Calculated properties

According to DFT-r2SCAN, EuAgP (P63/mmc) has a shear modulus of 39 GPa and an elastic modulus (E) of 97 GPa.
According to DFT-r2SCAN, B6SrV2 (Immm, no. 71) has a shear modulus of 173 GPa and an elastic modulus (E) of 403 GPa.
According to r2SCAN+U, H6O12ScU3 (R-3, no. 148) has a shear modulus of 44 GPa and an elastic modulus (E) of 105 GPa.
At the DFT-r2SCAN level, GaNiSc (Pnma, no. 62) shows a shear modulus of 31 GPa and an elastic modulus (E) of 87 GPa.